Calculated properties

Task: estimate the rSCAN result for LuIn3 (Pm-3m, No. 221).
Answer: cell volume V (Z = 1) 94.50 Å³ and volume per atom 23.63 Å³

Task: estimate the GGA-PBEsol result for KVSe2 (P63/mmc, No. 194).
Answer: cell volume V (8 atoms) 165.3 Å³ and volume per atom 20.67 Å³

Task: estimate the PET-OMat-S (machine-learned potential) result for WMoIrRh (Pmmm, No. 47).
Answer: cell volume V 59.80 Å³, number of formula units Z 1 and volume per atom 14.95 Å³

Task: estimate the SevenNet-0+D3(BJ) (machine-learned potential) result for potassium hexafluoropalladate(IV) (Fm-3m, No. 225).
Answer: cell volume V (36 atoms) 572.5 Å³

Q: What does HSEsol give for Ta3TiC2Ge2 (P3m1, No. 156)?
A: The cell volume V is 108.6 Å³, the number of formula units Z is 1 and the volume per atom is 13.57 Å³.

Q: What does r²SCAN give for Mn3Sn2Al (Cmmm, No. 65) (remark: not the ground state)?
A: The cell volume V is 209.2 Å³, the number of formula units Z is 2 and the volume per atom is 17.44 Å³.

Task: estimate the PBE+U result for AgNiCrO4 (P21/m, No. 11).
Answer: cell volume V 168.6 Å³ and number of formula units Z 2

Task: estimate the r²SCAN result for PdBe8Sn3Si4As16 (I-4).
Answer: cell volume V (Z = 2) 1292 Å³

Task: estimate the optB88-vdW result for SrHOCl (P63mc, No. 186).
Answer: cell volume V (8 atoms) 147.7 Å³ and volume per atom 18.47 Å³

Task: estimate the r2SCAN+rVV10 result for Bi4MgS7 (Cm, No. 8).
Answer: cell volume V (Z = 2) 596.4 Å³ and volume per atom 24.85 Å³

Q: What does r²SCAN give for Au4Zn3Al (I4/mmm)?
A: The cell volume V (16 atoms) is 251.0 Å³.

Task: estimate the r2SCAN-L result for rock-salt aluminum phosphide (Fm-3m, No. 225).
Answer: cell volume V (Z = 4) 127.6 Å³